Computed values

Nb4Rh3Ir (Pmmm) by r²SCAN => g(E$_F$) 0.79 per eV per atom
Mn$_2$Pd$_5$Cu (Cmmm) by r²SCAN => formation enthalpy -0.36 eV atom⁻¹
Mg$_3$NiRh$_2$ (Cmmm) by r²SCAN => average volume per atom 14.4 Å^3/atom
Tl$_2$HfSe$_3$ (P2$_1$/m), at 300 K by r²SCAN+rVV10 => median v$_g$ (heat carriers, highest-κ direction) 1.2 km s⁻¹, median relaxation time of heat-carrying phonons along the highest-κ direction 6.3 ps